{"compound": "NbTi4C4", "space_group": "I4/m", "method": "r2SCAN meta-GGA", "ε1 at 633 nm": 0.86, "ε2 at 633 nm": 24}
{"compound": "Hf3Ti4TaN8", "space_group": "R-3m", "method": "r2SCAN meta-GGA", "ε1 at 633 nm": -13, "ε2 at 633 nm": 3.6}
{"compound": "Ca2Pd4Ge3Bi", "space_group": "P-4m2", "method": "r2SCAN meta-GGA", "ε1 at 633 nm": -9.9, "ε2 at 633 nm": 11}
{"compound": "SnAgSc", "space_group": "F-43m", "method": "r2SCAN meta-GGA", "ε1 at 633 nm": 14, "ε2 at 633 nm": 22}
{"compound": "ordered Hf0.5Zr0.5Ge", "space_group": "R-3m", "method": "r2SCAN meta-GGA", "ε1 at 633 nm": 6.0, "ε2 at 633 nm": 21}
{"compound": "IrRh2V", "space_group": "Ama2", "method": "r2SCAN meta-GGA", "ε1 at 633 nm": 7.4, "ε2 at 633 nm": 64}
{"compound": "MgHfPt2", "space_group": "P4/mmm", "method": "r2SCAN meta-GGA", "ε1 at 633 nm": -5.2, "ε2 at 633 nm": 10}
{"compound": "CrMo3", "space_group": "Cmmm", "method": "r2SCAN meta-GGA", "ε1 at 633 nm": -0.17, "ε2 at 633 nm": 31}
{"compound": "HfNi4Ir", "space_group": "F-43m", "method": "r2SCAN meta-GGA", "ε1 at 633 nm": -3.9, "ε2 at 633 nm": 24}
{"compound": "InMnTiHf", "space_group": "P4mm", "method": "r2SCAN meta-GGA", "ε1 at 633 nm": 5.0, "ε2 at 633 nm": 21}
{"compound": "Ba2CaIn3Sn4", "space_group": "P-4m2", "method": "r2SCAN meta-GGA", "ε1 at 633 nm": -2.9, "ε2 at 633 nm": 19}
{"compound": "ScGeSe", "space_group": "P4/nmm", "method": "r2SCAN meta-GGA", "ε1 at 633 nm": 2.1, "ε2 at 633 nm": 8.8}
{"compound": "CoCrMo", "space_group": "Imma", "method": "r2SCAN meta-GGA", "ε1 at 633 nm": -2.8, "ε2 at 633 nm": 39}
{"compound": "SnY2LaC", "space_group": "P4/mmm", "method": "r2SCAN meta-GGA", "ε1 at 633 nm": 6.6, "ε2 at 633 nm": 12}
{"compound": "Sn5Ga2Y4", "space_group": "P2/m", "method": "r2SCAN meta-GGA", "ε1 at 633 nm": -0.79, "ε2 at 633 nm": 23}
{"compound": "Rh3RuLa2Ge4", "space_group": "P-4m2", "method": "r2SCAN meta-GGA", "ε1 at 633 nm": 4.3, "ε2 at 633 nm": 15}